According to DFT (r2SCAN), AgGa₈ (I4/mmm) has a heat of formation of 0.13 eV atom⁻¹. According to TASK, MnPdNiGa (I4̄m2) (+2% equibiaxial strain in (001)) has a net magnetization of 1.15 μ_B/atom. At the DFT (r2SCAN) level, CsHgPO₄ (Pnma) shows a hull distance of 0.0 meV per atom, a crystal binding energy relative to isolated atoms of 4.18 eV atom⁻¹, a crystallographic density Dx of 5.66 g/cm3 and a formation energy with SOC of -1.911 eV atom⁻¹. According to DFT (r2SCAN), a (2 2 1)-oriented Mn₃Pd₅ surface (Cmmm) (Mn₃Pd₅ termination above Mn₃Pd₅) has a work function φ of 4.57 eV. At the BEEF-vdW level, Pb₃CdTe₄ (Pmmm) (+2% equibiaxial strain in (001)) shows a lowest zone-center optical phonon frequency (negative if imaginary) of -55.87 cm^-1. According to r2SCAN+rVV10, a Ti(0001) (P6₃/mmc)/B₆P(011̄2) (R3̄m) junction, coincidence cell 2 (remark: this method failed a lab check: work of separation) has a work of separation of 4.95 J m-2. According to r2SCAN+rVV10, Cs2SnBr5F (I4mm) has an energy separation ΔE to the next valence band of 0.12 eV. At the DFT (r2SCAN) level, Zr₄InC₂Sb (P6̄m2) shows a real relative permittivity (n² − k²) at 633 nm of -1.9 and an absorptive part ε2 of the complex permittivity for 633 nm light of 16. According to r2SCAN+U, a (1 0 1)-oriented TlYNi₂O₇ surface (Imma) (spin polarisation off) (remark: may be polar) has a surface energy σ of 1.32 J m-2. At the DFT (r2SCAN) level, the (101) surface of ScTiCo2Si2 (P21/m) (remark: on (101), next to Co, Sc, Si and Ti, at a higher saddle than the lowest, with the bond at 1.86 Å) shows a TS energy for N₂ bond scission calculated with the r2SCAN meta-GGA of 0.16 eV. According to r2SCAN+rVV10, InSnF₃ (Cm) has a G-modulus of 8 GPa and an elastic modulus of 19 GPa. According to DFT (r2SCAN), SrRh₂(P₂O₇)₂ (P1̄) (calculated at 300 K) has a median mean free path Λ of thermal energy carriers of 25 nm, a median velocity of the phonons responsible for heat conduction of 3.1 km s⁻¹ and a median phonon lifetime (heat-carrying modes) of 6.3 ps.